Calculated properties

GeS (P3m1), at 300 K by r2SCAN+rVV10 => lattice thermal conductivity along the a axis within a single 100 nm grain 8.9 W/m·K, κ$_L$ along b in a single 100 nm grain 8.9 W/m·K, lattice thermal conductivity along the c axis within a single 100 nm grain 2.1 W/m·K
La$_3$TiAs$_5$ (P6$_3$/mcm) by r2SCAN => mean Bader charge on lanthanum atoms 1.60 e, mean Bader charge on titanium atoms 1.44 e, mean Bader charge on arsenic atoms -1.25 e